DFT results

Calculations on ScMgGe$_2$ in P4/mmm with r2SCAN yield an unscreened Drude ħω_p of 7.10 eV, a minimum unscreened plasma energy over polarizations of 5.75 eV, a lowest-energy plasmon of 15.56 eV, a localised surface plasmon Q factor (−ε$_1$/ε$_2$) for 633 nm light of 0.66, a solar absorptance of an opaque sample of 29 % and a light transmittance τ$_v$ of a 10 nm layer of 26 %.

Calculations on Tl$_3$NbO$_4$ in I-42m with LDA yield a volume of 21.3 A^3/atom.

With r2SCAN, we obtain for Fe–Co–B glass (45 at.% Fe, 25 at.% Co and 30 at.% B) (remark: a learned potential made the glass) a specific heat capacity in the harmonic approximation at 500 K of 0.535 J g⁻¹ K⁻¹ and a specific heat capacity in the harmonic approximation at 600 K of 0.547 J g⁻¹ K⁻¹.

Calculations on La2FeIr2 in Immm with r2SCAN+SOC yield a magnetic anisotropy energy density of 1.83 MJ/m³ and an anisotropy energy E$_{ani}$ of 1.2 meV per magnetic atom.

With r2SCAN, we obtain for BaMg$_2$IrAl in P4/mmm an electron occupation of the 5p subshell per barium atom of 6.0, an occupied Ba 5p band centre relative to E$_F$ of -14.30 eV, an electron occupation of the 5d subshell per iridium atom of 8.6, an occupied Ir 5d band centre relative to E$_F$ of -2.74 eV, an electron occupation of the 3p subshell per aluminum atom of 2.8 and an occupied Al 3p band centre relative to E$_F$ of -2.25 eV.

With r2SCAN+rVV10, we obtain for Li$_2$HgSI$_2$ in Cmc2$_1$ a volume of 29.3 A^3/atom.

With HSE12, we obtain for SnGeSi$_8$ in R3m a computed direct gap E$_g$,dir of 1.230 eV.

Calculations on KCdAsF6 in P312 with r2SCAN yield a density-of-states mass of conduction electrons of 13 m_0, an effective density of states in the conduction band at room temperature of 1.1e+21 per cm³, a ΔE to next CB of 0.50 eV, an effective hole mass of 12 m_0, a DOS effective mass m*$_{DOS}$ (holes) of 20 m_0 and a valence band effective density of states N$_v$ at room temperature of 2.2e+21 per cm³.

With r2SCAN with HSE06 band edges, we obtain for substitutional Dy on the Cd site (DyCd) in K$_3$Cd$_2$SbO$_6$ in C2/m (at the allowed chemical potentials that minimize its formation energy) a defect formation enthalpy with the Fermi energy at midgap of -0.45 eV.

Calculations on the (001) surface of MnBe3 in P4/mmm with r2SCAN yield a γ$_{surf}$ of 2.40 J/m^2.

Calculations on PtSi in I4/mcm with PBEsol+SOC yield a room-temperature resistivity of 24.0 μΩ-cm. In the lab, PtSi (phase not stated) shows a resistivity of 28 μΩ cm (single crystal, high-purity bulk).

Calculations on AuAs$_2$ in Pnnm with r2SCAN yield a D(E$_F$) with spin-orbit interaction of 0.43 per eV per atom.

Calculations on the Mg–Al complex (MgZr–AlZr) in m-ZrO$_2$ with PBE0 (remark: the host may rearrange around Al_Zr–Mg_Zr(+1); the host may rearrange around Al_Zr–Mg_Zr(0)) yield a transition level ε(0/+) measured from the VBM of 0.92 eV.

With vdW-DF-cx, we obtain for B2 RhAl in Pm-3m (-1% uniaxial strain along [110]) a volume of 13.3 A^3/atom.

Calculations on Zr$_5$Pd$_9$P$_7$ in Amm2 with r2SCAN yield an interband part of Im ε(ω) at a photon energy of 0.5 eV of 32, an interband part of Im ε(ω) at a photon energy of 0.75 eV of 33, an interband part of Im ε(ω) at a photon energy of 1 eV of 30, an interband part of Im ε(ω) at a photon energy of 1.25 eV of 28, an interband part of Im ε(ω) at a photon energy of 1.5 eV of 25 and an interband part of Im ε(ω) at a photon energy of 2 eV of 18.

Calculations on amorphous silicon calcium oxide (Ca/(Si+Ca) = 0.2) with r2SCAN+rVV10 (remark: a learned potential made the glass) yield a mass density (ρ) of 2.429 g/cc, a Young modulus of 61.334 GPa, an avg. CN of cations of 4.379, a bond length (mean) of 1.832 Å and a ΔE$_f$ of -3.042 eV atom⁻¹.

With r2SCAN, we obtain for TiCu4Zn8 in I4/mmm a formation energy from the elements of -0.12 eV atom⁻¹.

With r2SCAN+U, we obtain for ZnCr$_2$GeO$_6$ in R3 a Curie temp. of 35 K, a mean-field ordering temperature of 54 K, a Weiss temperature θ$_W$ of 54 K, a bandwidth of the spin-wave dispersion of 22 meV, a spin wave stiffness parameter D$_{sw}$ of 16 meV Å² and an exchange stiffness constant A$_{ex}$ of 0.40 pJ/m.

Calculations on Au$_2$S$_3$ in Fdd2 (start: r²SCAN) with G₀W₀@r2SCAN yield a minimum direct band gap E$_g$ (G0W0 on r2SCAN) of 2.21 eV and a r2SCAN-based G0W0 direct–fundamental gap difference of 0.17 eV.

Calculations on the (110) surface of Ca2V2O7 in C2/m (5.6 Å film) with HSE06 yield a γ$_{surf}$ of 0.56 J/m^2.

With r2SCAN, we obtain for Sc$_6$Si$_2$TeSe$_3$ in C2/m a ⟨ε$_2$^inter⟩ (800–2500 nm) of 11.

With r2SCAN+rVV10, we obtain for C16H12AgClN2O4S in P-1 an elastic constant C$_{44}$ of 4.3 GPa, an elastic constant C$_{55}$ of 7.1 GPa, an elastic constant C$_{66}$ of 2.7 GPa, an elastic constant C$_{14}$ of -1.8 GPa, an elastic constant C$_{15}$ of -3.2 GPa and an elastic constant C$_{16}$ of -1.2 GPa.

Calculations on electron carriers in LaH$_3$ in Fm-3m with HSE06+SOC yield a maximum power factor per unit relaxation time (PF/τ) for Seebeck magnitudes ≥ 100 μV/K at room temperature of 25 ×10¹⁰ W/(m K² s).

With HSE06, we obtain for RaPb2Se3 in Immm a computed min. direct gap of 2.06 eV, a computed electronic band gap E$_g$ with SOC included of 1.25 eV and a computed minimum vertical band gap in the presence of SOC of 1.30 eV.

Calculations on CaV2O(PO4)2 in Pnma with HSE06 yield a computed E$_g$ of 2.43 eV.

With r2SCAN, we obtain for Y2AgGe2 in C2/m an electron occupation of the 4d subshell per yttrium atom of 2.1, an occupied Y 4d band centre relative to E$_F$ of -2.29 eV, an electron occupation of the 4d subshell per silver atom of 9.7, an occupied Ag 4d band centre relative to E$_F$ of -5.63 eV, an electron occupation of the 4s subshell per germanium atom of 1.4 and an occupied Ge 4s band centre relative to E$_F$ of -8.99 eV.

Calculations on alpha-La$_2$S$_3$ with r2SCAN+rVV10 yield a bulk modulus B$_0$ of 77 GPa.

With r2SCAN and r2SCAN+rVV10, we obtain for KSnAs in P63mc (remark: signs depend on the cell's orientation) a linear electro-optic coefficient r$_{33}$ of 5.97 pm/V, a linear electro-optic coefficient r$_{51}$ of 0.79 pm/V and a linear electro-optic coefficient r$_{13}$ of -0.34 pm/V.

With r2SCAN, we obtain for ScTaNb$_2$C$_4$ in P2/m an electron occupation of the 3d subshell per scandium atom of 1.9, an electron occupation of the 5d subshell per tantalum atom of 3.6, an electron occupation of the 4d subshell per niobium atom of 3.8, an electron occupation of the 2p subshell per carbon atom of 3.3 and an occupied C 2p band centre relative to E$_F$ of -3.92 eV.

With optB86b-vdW, we obtain for BaLuTe$_2$ in P4/mmm a near-Fermi-level density of states (DOS, window half-width ≈ 0.2 eV) of 0.533 states/eV per atom and a Fermi-surface average of v$_F$ of 5.695 10⁵ m/s.

With r2SCAN, we obtain for Mn2Ir in Cmcm a √⟨u_a²⟩ of Mn at 298 K of 0.066 Å, a u$_{rms}$(Mn) along b at 298 K of 0.065 Å, an rms displacement of Mn along c at 298 K of 0.070 Å, a √⟨u_a²⟩ of Ir at 298 K of 0.062 Å, a u$_{rms}$(Ir) along b at 298 K of 0.059 Å and an rms displacement of Ir along c at 298 K of 0.061 Å.

With r2SCAN, we obtain for CsMn$_2$SbBr$_2$ in Pnma a maximum magnetic moment on an individual atom of 4.17 μB, a magnetization of 0.00 T and an E(lowest non-FM order) − E(FM) of -285 meV per magnetic atom.